Task: estimate the r²SCAN+U result for monoclinic V3Ga2K3O12 (C2/c).
Answer: net moment 0.00 μB per formula unit

Task: estimate the r2SCAN meta-GGA result for tetragonal Fe5Cr4 (I4/mmm) (remark: doubtful: the run may have ended in a false, metastable or unconverged electronic or spin state; another spin order may be lower).
Answer: net magnetic moment 11.00 μB/formula unit

Q: What does optB86b-vdW give for orthorhombic WI2F6 (Cmmm)?
A: The magnetic moment per formula unit is 0.00 μB.

Q: What does r²SCAN+U give for tetragonal MoWO4 (I41md)?
A: The magnetic moment per formula unit is 4.00 μB.